| Formula | Symmetry | Case | Theory | Result |
|---|---|---|---|---|
| Ba1 Pt3 | R-3m | -1.5% strain applied along the [11-20] axis | DFT (PBEsol) | lowest optical-branch frequency at the BZ center (negative for an imaginary mode) 28.01 cm^-1 |
| Al4 Ga1 La2 Pt3 | P-4m2 | - | DFT (r2SCAN) | intraband plasma frequency 4.24 eV; Fermi velocity vF (rms) 4.75 ×10⁵ m/s; ρλ 14.2 ×10⁻¹⁶ Ω m²; ωp,min 2.52 eV; maximum plasma frequency 4.87 eV; resistivity–mean free path product along the best axis 10.9 ×10⁻¹⁶ Ω m² |
| Ag8 Sc1 Zn2 | C2/m | - | DFT (r2SCAN) | intraband plasma frequency 4.70 eV; Fermi velocity vF (rms) 6.89 ×10⁵ m/s; ρλ 16.4 ×10⁻¹⁶ Ω m²; ωp,min 4.24 eV; maximum plasma frequency 5.19 eV; resistivity–mean free path product along the best axis 14.1 ×10⁻¹⁶ Ω m² |
| Al3 Mg1 Pt1 | Pnma | - | DFT (r2SCAN) | Pt 5d electron count per atom (filled states) 9.1; centroid of the occupied Pt 5d PDOS (EF = 0) -4.77 eV; Al 3p electron count per atom (filled states) 2.4; centroid of the occupied Al 3p PDOS (EF = 0) -3.82 eV |
| Ca7 Mo1 O32 Ra1 W7 | C2 | - | r2SCANh | calculated VBM–CBM gap 5.17 eV |
| Mg4 Rh1 | Pbam | - | DFT (r2SCAN) | intraband plasma frequency 5.63 eV; Fermi velocity vF (rms) 7.80 ×10⁵ m/s; ρλ 12.8 ×10⁻¹⁶ Ω m²; ωp,min 5.25 eV; maximum plasma frequency 5.86 eV; resistivity–mean free path product along the best axis 11.8 ×10⁻¹⁶ Ω m² |
| vertical PtSTe/GeSe heterostructure of monolayers | - | - | HSE06 with r2SCAN's spin-orbit shift | calculated Eg(GeSe) 1.82 eV; calculated Eg(PtSTe) 1.23 eV |
| Be1 Nb3 Ta2 | R-3m | - | PET-OMat-S (machine-learned potential) | E_f 0.17 eV/atom |
| F3 Mo5 O12 | P1 | - | r2SCAN+U | splitting between the top valence band and the next same-spin band 0.21 eV |
| AgZn2GaTe4 | I-42m | - | r2SCAN + SOC | undoped Seebeck coefficient at 600 K in the density-of-states scattering model -880 μV/K; undoped Seebeck coefficient at 900 K in the density-of-states scattering model -586 μV/K |
| tetragonal ytterbium dicarbide | - | - | DFT (r2SCAN) | colour parameter L* 61; color coordinate a* 6; CIELAB b* 27; chroma in the CIE L*a*b* colour space 27 |
| Ca1 Ir2 Sc1 Ti1 | I-4m2 | - | DFT (r2SCAN) | E_f -0.77 eV/atom |